Simulation summary

crystal & symmetry & functional & result \\
\hline
Pb3SeTe2 & Cmmm & GFN1-xTB (tight binding) & cell volume (12 atoms) 293.9 Å³ \\
Ge5S2SeTe2 & R-3m & PET-MAD-S 1.6 (machine-learned potential) & volume of the unit cell (hexagonal axes) 691.5 Å³; number of atoms in the cell 30 \\
hafnium molybdenum silicide HfMoSi & Ima2 & OFR2 & cell volume 192.8 Å³; number of atoms in the cell 12 \\
chalcopyrite magnesium silicon nitride & - & PW91 & cell volume V (16 atoms) 173.2 Å³ \\
Al3BN4 & Pm & PET-OMAD-S (machine-learned potential) & conventional cell volume (8 atoms) 74.25 Å³; volume per atom 9.281 Å³ \\
RuNiSi4 & C2/m & DFT-PBEsol & conventional cell volume 326.9 Å³; number of atoms in the cell 24 \\
intermetallic Ru$_3$Al & Immm & PET-OMat-S (machine-learned potential) & unit cell volume (8 atoms) 110.0 Å³ \\
aluminum niobium carbide AlNbC$_2$ & P$\bar{6}$m2 & DFT-PBEsol & unit cell volume (4 atoms) 48.69 Å³; volume per atom 12.17 Å³ \\